First-principles data

Q: What does r2SCAN with spin-orbit coupling in second variation give for cementite (iron carbide)?
A: The orbital moment of the most magnetic atom in r2SCAN is 0.052 μB.